Formula, Symmetry, System, Method, Remark, Surface energy per unit area [J/m^2]
(102) stannite-type Cu2HgSiTe4 surface, -, -, r2SCAN+rVV10, -, 0.5
YCu2ScS4, Pm, (100) surface, r2SCAN, may be polar, 0.5
(111) MnRh3 surface, Pm-3m, -, r2SCAN+rVV10, -, 2.4
(100) TaNbO2I4 surface, P1, -, r2SCAN+rVV10, -, 0.1
(11-20) UCr6P4 surface, P-6m2, P termination above 2 Cr, r2SCAN, -, 1.8
(310) TbNi2B2 surface, C2/c, NiB2 termination above Tb, r2SCAN, -, 2.1
(01-13) Ho2ScHfRe6Os2 surface, P3m1, -, r2SCAN, -, 2.7
BaCdPbP2, R-3m, (0001) surface, r2SCAN, -, 0.1
(041) NaRhPb2 surface, Cmcm, -, r2SCAN, -, 0.5
(11-20) Mo2Fe3Si surface, P6_3/mmc, -, r2SCAN, -, 2.8
(110) CoPd2 surface, Immm, 10.9 Å film, AM05, doubtful: it includes the strain energy of another functional's geometry, 1.9
(001) Ba3ScRuAsO4 surface, P4/nmm, -, r2SCAN+rVV10, -, 0.2
NbPd6Au5, Cmmm, (132) surface, RPBE, -, 1.0
(0001) GeSb2S4 surface, R-3m, -, r2SCAN+rVV10, -, 0.1
(10-13) KSrCu2Sb2 surface, P-3m1, -, r2SCAN+rVV10, -, 0.7
(100) Ca6Pd5 surface, Immm, -, r2SCAN, -, 0.8
(111) Cu2TeS surface, P-4m2, -, r2SCAN, -, 0.5
(101) BaMg4Si3 surface, P4/mmm, -, r2SCAN, -, 0.8
YIrZn, Cmcm, "(100) surface, 8.3 Å film", PET-OMAD-S (machine-learned potential), -, 1.5
(101) Ag2MgGeTe4 surface, I-4, -, r2SCAN, -, 0.3
(12-32) Na2ZnIn3 surface, R-3m, -, r2SCAN, -, 0.5
(101) LiIn2AsS2 surface, I-4m2, -, r2SCAN, -, 0.6
(201) Ti2Si surface, I4/mcm, -, PBEsol, -, 2.5
(110) ZnVO3 surface, Cmcm, Zn termination above 3 O, r2SCAN+U, -, 0.7